Compound & Space group & Case & Functional & Remark & Result \\
\hline
Ba2AlGa3Se8 & Pm & - & r2SCAN & - & m$_h$* (harmonic average over directions) 0.831 m0; arithmetic mean of the Voigt and Reuss shear moduli 17.00 GPa; VRH Young's modulus 42.83 GPa; ΔH$_{mix}$ relative to BaGa$_2$Se$_4$ (Cccm) and BaAl$_2$Se$_4$ (Cccm) 0.933 meV per atom; polycrystalline Poisson's ratio ν (Hill average) 0.260; longitudinal wave velocity of the polycrystalline aggregate 3.368 km s⁻¹ \\
rhombohedral Ga$_2$Co$_4$FeMn & R-3m, No. 166 & R-3m atomic arrangement with 50% mixed pairs & PBEsol & - & volume per atom 11.3 A^3/atom \\
monoclinic Rh$_2$Ni$_2$O$_5$ & C2/m, No. 12 & - & r2SCAN+U & - & volume per atom 10.5 A^3/atom \\
triclinic Mo$_2$ULi$_2$O$_{10}$ & P-1, No. 2 & holes & r2SCAN + spin-orbit coupling & The holes are so heavy that they may hop rather than move in bands, which the calculation assumes & maximum power factor divided by relaxation time at 300 K 3.7 ×10¹⁰ W/(m K² s); maximum power factor divided by relaxation time at 600 K 2.4 ×10¹⁰ W/(m K² s); maximum power factor divided by relaxation time at 900 K 1.8 ×10¹⁰ W/(m K² s) \\
orthorhombic CuY$_4$LiO$_8$ & Cmmm, No. 65 & - & r2SCAN & - & E$_{form}$ -3.10 eV/atom \\
Li5BiO & P212121 & - & r2SCAN & - & total magnetic moment per atom 0.00 Bohr magnetons per atom \\
Ta2Se3 & P21/m & - & r2SCAN & - & mean net atomic charge of Ta from Bader analysis 1.39 e; mean net atomic charge of Se from Bader analysis -0.92 e \\
monoclinic CrCaP$_4$O$_{12}$ & C2/c, No. 15 & - & r2SCAN+U & - & B$_0$ 43 GPa \\
monoclinic bismuth monosulfide (BiS) & Cm, No. 8 & - & r2SCAN+rVV10 & - & Bi 6s partial density of states at the Fermi level per eV per Bi atom 0.005; Bi 6p partial density of states at the Fermi level per eV per Bi atom 0.055; S 3p partial density of states at the Fermi level per eV per S atom 0.029 \\
HfNbO4 & C2/m & - & r2SCAN & - & density ρ 7.63 g/cm³; signed distance to the hull of all other phases (positive above) 68 meV per atom; cohesive energy (E$_{coh}$) 7.26 eV/atom \\
tetragonal Y$_8$Ge$_5$Se & I-4, No. 82 & - & r2SCAN & - & mean net atomic charge of Y from Bader analysis 1.57 e; mean net atomic charge of Ge from Bader analysis -2.20 e; mean net atomic charge of Se from Bader analysis -1.59 e \\
monoclinic Ga$_2$InBa$_2$ & C2/c, No. 15 & - & r2SCAN & - & CIE L* 78; CIELAB a* 1; color parameter b* 4; C* (CIELAB color) 4 \\